Computed values

PSiY2 [Cmcm] | r2SCAN | bare plasma frequency ωpl: 2.76 eV | rms electron group velocity at EF: 4.74 ×10⁵ m/s | λ × ρ0: 31.6 ×10⁻¹⁶ Ω m² | lowest free-carrier plasma energy: 2.17 eV | maximum Drude plasma frequency: 3.50 eV | product of resistivity and electron mean free path along the most favourable axis: 18.9 ×10⁻¹⁶ Ω m²
P7Rh12Zr2 [P-3] | r2SCAN | bare plasma frequency ωpl: 2.05 eV | rms electron group velocity at EF: 1.79 ×10⁵ m/s | λ × ρ0: 24.5 ×10⁻¹⁶ Ω m² | lowest free-carrier plasma energy: 1.63 eV | maximum Drude plasma frequency: 2.69 eV | product of resistivity and electron mean free path along the most favourable axis: 14.3 ×10⁻¹⁶ Ω m²
CaCuSi [P6_3/mmc] | r2SCAN | bare plasma frequency ωpl: 5.14 eV | rms electron group velocity at EF: 5.76 ×10⁵ m/s | λ × ρ0: 13.2 ×10⁻¹⁶ Ω m² | lowest free-carrier plasma energy: 2.03 eV | maximum Drude plasma frequency: 6.13 eV | product of resistivity and electron mean free path along the most favourable axis: 9.98 ×10⁻¹⁶ Ω m²
Pd12SnY3 [P4/mmm] | r2SCAN | bare plasma frequency ωpl: 3.28 eV | rms electron group velocity at EF: 5.23 ×10⁵ m/s | λ × ρ0: 25.4 ×10⁻¹⁶ Ω m² | lowest free-carrier plasma energy: 2.65 eV | maximum Drude plasma frequency: 3.56 eV | product of resistivity and electron mean free path along the most favourable axis: 22.3 ×10⁻¹⁶ Ω m²
Cu3Pd2Zn3 [Pmmm] | r2SCAN | bare plasma frequency ωpl: 6.57 eV | rms electron group velocity at EF: 8.09 ×10⁵ m/s | λ × ρ0: 10.2 ×10⁻¹⁶ Ω m² | lowest free-carrier plasma energy: 5.63 eV | maximum Drude plasma frequency: 7.35 eV | product of resistivity and electron mean free path along the most favourable axis: 9.02 ×10⁻¹⁶ Ω m²
Ba8Rh3S [R-3m] | r²SCAN+rVV10 | bare plasma frequency ωpl: 1.69 eV | rms electron group velocity at EF: 3.05 ×10⁵ m/s | λ × ρ0: 55.0 ×10⁻¹⁶ Ω m² | lowest free-carrier plasma energy: 1.52 eV | maximum Drude plasma frequency: 1.78 eV | product of resistivity and electron mean free path along the most favourable axis: 52.9 ×10⁻¹⁶ Ω m²
Sb2As [C2/m] | r²SCAN+rVV10 | bare plasma frequency ωpl: 8.59 eV | rms electron group velocity at EF: 13.9 ×10⁵ m/s | λ × ρ0: 9.66 ×10⁻¹⁶ Ω m² | lowest free-carrier plasma energy: 3.63 eV | maximum Drude plasma frequency: 10.24 eV | product of resistivity and electron mean free path along the most favourable axis: 7.00 ×10⁻¹⁶ Ω m²
Ga3InSn [P-1] | r2SCAN | bare plasma frequency ωpl: 7.50 eV | rms electron group velocity at EF: 10.9 ×10⁵ m/s | λ × ρ0: 10.3 ×10⁻¹⁶ Ω m² | lowest free-carrier plasma energy: 6.78 eV | maximum Drude plasma frequency: 8.30 eV | product of resistivity and electron mean free path along the most favourable axis: 8.63 ×10⁻¹⁶ Ω m²
Hf2AlSi3 [Amm2] | r2SCAN | bare plasma frequency ωpl: 3.67 eV | rms electron group velocity at EF: 5.93 ×10⁵ m/s | λ × ρ0: 23.6 ×10⁻¹⁶ Ω m² | lowest free-carrier plasma energy: 2.79 eV | maximum Drude plasma frequency: 4.75 eV | product of resistivity and electron mean free path along the most favourable axis: 15.7 ×10⁻¹⁶ Ω m²
Y2SiSe [I41/amd] | r2SCAN | bare plasma frequency ωpl: 1.82 eV | rms electron group velocity at EF: 4.91 ×10⁵ m/s | λ × ρ0: 76.0 ×10⁻¹⁶ Ω m² | lowest free-carrier plasma energy: 1.79 eV | maximum Drude plasma frequency: 1.89 eV | product of resistivity and electron mean free path along the most favourable axis: 70.9 ×10⁻¹⁶ Ω m²
AgCCa3 [P-1] | r2SCAN | bare plasma frequency ωpl: 2.56 eV | rms electron group velocity at EF: 3.17 ×10⁵ m/s | λ × ρ0: 26.3 ×10⁻¹⁶ Ω m² | lowest free-carrier plasma energy: 1.90 eV | maximum Drude plasma frequency: 3.02 eV | product of resistivity and electron mean free path along the most favourable axis: 18.8 ×10⁻¹⁶ Ω m²
Nb11Ru [Immm] | r2SCAN | bare plasma frequency ωpl: 6.29 eV | rms electron group velocity at EF: 5.05 ×10⁵ m/s | λ × ρ0: 6.73 ×10⁻¹⁶ Ω m² | lowest free-carrier plasma energy: 5.58 eV | maximum Drude plasma frequency: 7.22 eV | product of resistivity and electron mean free path along the most favourable axis: 5.36 ×10⁻¹⁶ Ω m²
PtCuAuIn [I-4m2] | r2SCAN | bare plasma frequency ωpl: 7.35 eV | rms electron group velocity at EF: 11.0 ×10⁵ m/s | λ × ρ0: 10.7 ×10⁻¹⁶ Ω m² | lowest free-carrier plasma energy: 6.50 eV | maximum Drude plasma frequency: 8.80 eV | product of resistivity and electron mean free path along the most favourable axis: 7.65 ×10⁻¹⁶ Ω m²
Ba3CaIr2O9 [P-3m1] | r2SCAN | bare plasma frequency ωpl: 1.86 eV | rms electron group velocity at EF: 3.38 ×10⁵ m/s | λ × ρ0: 49.0 ×10⁻¹⁶ Ω m² | lowest free-carrier plasma energy: 0.07 eV | maximum Drude plasma frequency: 2.28 eV | product of resistivity and electron mean free path along the most favourable axis: 32.7 ×10⁻¹⁶ Ω m²
Cu2La2Ni15 [R-3m] | r2SCAN | bare plasma frequency ωpl: 2.69 eV | rms electron group velocity at EF: 1.85 ×10⁵ m/s | λ × ρ0: 17.9 ×10⁻¹⁶ Ω m² | charge-current spin polarization Pj: 55 %
IrZn2Ga [P63/mmc] | r2SCAN | bare plasma frequency ωpl: 5.77 eV | rms electron group velocity at EF: 6.39 ×10⁵ m/s | λ × ρ0: 10.7 ×10⁻¹⁶ Ω m² | lowest free-carrier plasma energy: 4.78 eV | maximum Drude plasma frequency: 6.20 eV | product of resistivity and electron mean free path along the most favourable axis: 9.75 ×10⁻¹⁶ Ω m²
Ta4Fe2N [Fd-3m] | r2SCAN | bare plasma frequency ωpl: 1.71 eV | rms electron group velocity at EF: 2.04 ×10⁵ m/s | λ × ρ0: 38.1 ×10⁻¹⁶ Ω m² | charge-current spin polarization Pj: 64 %
B2CuHf2 [Cmmm] | r2SCAN | bare plasma frequency ωpl: 4.48 eV | rms electron group velocity at EF: 5.28 ×10⁵ m/s | λ × ρ0: 13.6 ×10⁻¹⁶ Ω m² | lowest free-carrier plasma energy: 4.11 eV | maximum Drude plasma frequency: 5.10 eV | product of resistivity and electron mean free path along the most favourable axis: 10.6 ×10⁻¹⁶ Ω m²
Au4Ba2In3Sn [P-4m2] | r2SCAN | bare plasma frequency ωpl: 4.20 eV | rms electron group velocity at EF: 5.63 ×10⁵ m/s | λ × ρ0: 17.1 ×10⁻¹⁶ Ω m² | lowest free-carrier plasma energy: 2.63 eV | maximum Drude plasma frequency: 4.79 eV | product of resistivity and electron mean free path along the most favourable axis: 13.0 ×10⁻¹⁶ Ω m²
Sc2ZrNi3Al3 [Amm2] | r2SCAN | bare plasma frequency ωpl: 3.72 eV | rms electron group velocity at EF: 3.67 ×10⁵ m/s | λ × ρ0: 14.7 ×10⁻¹⁶ Ω m² | lowest free-carrier plasma energy: 2.74 eV | maximum Drude plasma frequency: 5.14 eV | product of resistivity and electron mean free path along the most favourable axis: 8.22 ×10⁻¹⁶ Ω m²
BaSrIr2 [Amm2] | r2SCAN | bare plasma frequency ωpl: 2.74 eV | rms electron group velocity at EF: 4.49 ×10⁵ m/s | λ × ρ0: 30.6 ×10⁻¹⁶ Ω m² | lowest free-carrier plasma energy: 2.16 eV | maximum Drude plasma frequency: 3.56 eV | product of resistivity and electron mean free path along the most favourable axis: 19.5 ×10⁻¹⁶ Ω m²
Nb2Si [Pnma] | r2SCAN | bare plasma frequency ωpl: 3.36 eV | rms electron group velocity at EF: 4.54 ×10⁵ m/s | λ × ρ0: 20.7 ×10⁻¹⁶ Ω m² | lowest free-carrier plasma energy: 2.90 eV | maximum Drude plasma frequency: 3.59 eV | product of resistivity and electron mean free path along the most favourable axis: 18.4 ×10⁻¹⁶ Ω m²
Y2Fe2Si2B [C2/m] | r2SCAN | bare plasma frequency ωpl: 2.25 eV | rms electron group velocity at EF: 3.01 ×10⁵ m/s | λ × ρ0: 33.8 ×10⁻¹⁶ Ω m² | lowest free-carrier plasma energy: 1.29 eV | maximum Drude plasma frequency: 2.92 eV | product of resistivity and electron mean free path along the most favourable axis: 20.2 ×10⁻¹⁶ Ω m²
GdPRu2Si [I4mm] | r2SCAN | bare plasma frequency ωpl: 4.22 eV | rms electron group velocity at EF: 5.86 ×10⁵ m/s | λ × ρ0: 16.9 ×10⁻¹⁶ Ω m² | lowest free-carrier plasma energy: 3.62 eV | maximum Drude plasma frequency: 5.22 eV | product of resistivity and electron mean free path along the most favourable axis: 11.3 ×10⁻¹⁶ Ω m²
Zr2CoNi [P-1] | r2SCAN | bare plasma frequency ωpl: 3.72 eV | rms electron group velocity at EF: 3.20 ×10⁵ m/s | λ × ρ0: 12.4 ×10⁻¹⁶ Ω m² | lowest free-carrier plasma energy: 3.43 eV | maximum Drude plasma frequency: 3.89 eV | product of resistivity and electron mean free path along the most favourable axis: 11.4 ×10⁻¹⁶ Ω m²
Ge3Pd4SnSr2 [P-4m2] | r2SCAN | bare plasma frequency ωpl: 4.85 eV | rms electron group velocity at EF: 6.44 ×10⁵ m/s | λ × ρ0: 13.8 ×10⁻¹⁶ Ω m² | lowest free-carrier plasma energy: 2.81 eV | maximum Drude plasma frequency: 5.60 eV | product of resistivity and electron mean free path along the most favourable axis: 10.2 ×10⁻¹⁶ Ω m²
C2NiSc4 [Cmcm] | r2SCAN | bare plasma frequency ωpl: 2.40 eV | rms electron group velocity at EF: 2.42 ×10⁵ m/s | λ × ρ0: 25.2 ×10⁻¹⁶ Ω m² | lowest free-carrier plasma energy: 1.55 eV | maximum Drude plasma frequency: 3.41 eV | product of resistivity and electron mean free path along the most favourable axis: 16.6 ×10⁻¹⁶ Ω m²
Ag8In3La [P3m1] | r2SCAN | bare plasma frequency ωpl: 3.46 eV | rms electron group velocity at EF: 5.89 ×10⁵ m/s | λ × ρ0: 27.5 ×10⁻¹⁶ Ω m² | lowest free-carrier plasma energy: 3.42 eV | maximum Drude plasma frequency: 3.53 eV | product of resistivity and electron mean free path along the most favourable axis: 27.3 ×10⁻¹⁶ Ω m²
Ga3Sr3Zn [C2/m] | r2SCAN | bare plasma frequency ωpl: 2.59 eV | rms electron group velocity at EF: 3.27 ×10⁵ m/s | λ × ρ0: 26.0 ×10⁻¹⁶ Ω m² | lowest free-carrier plasma energy: 1.94 eV | maximum Drude plasma frequency: 3.39 eV | product of resistivity and electron mean free path along the most favourable axis: 15.8 ×10⁻¹⁶ Ω m²
Au3Ca4 [R-3m] | r2SCAN | bare plasma frequency ωpl: 3.46 eV | rms electron group velocity at EF: 3.81 ×10⁵ m/s | λ × ρ0: 18.8 ×10⁻¹⁶ Ω m² | lowest free-carrier plasma energy: 3.33 eV | maximum Drude plasma frequency: 3.52 eV | product of resistivity and electron mean free path along the most favourable axis: 18.2 ×10⁻¹⁶ Ω m²
Ag2BiO3 [Pnna] | r2SCAN | bare plasma frequency ωpl: 0.93 eV | rms electron group velocity at EF: 3.19 ×10⁵ m/s | λ × ρ0: 190 ×10⁻¹⁶ Ω m² | lowest free-carrier plasma energy: 0.64 eV | maximum Drude plasma frequency: 1.31 eV | product of resistivity and electron mean free path along the most favourable axis: 101 ×10⁻¹⁶ Ω m²
Ag15Ba2Ga2 [R-3m] | r2SCAN | bare plasma frequency ωpl: 4.00 eV | rms electron group velocity at EF: 5.75 ×10⁵ m/s | λ × ρ0: 19.2 ×10⁻¹⁶ Ω m² | lowest free-carrier plasma energy: 3.59 eV | maximum Drude plasma frequency: 4.71 eV | product of resistivity and electron mean free path along the most favourable axis: 14.5 ×10⁻¹⁶ Ω m²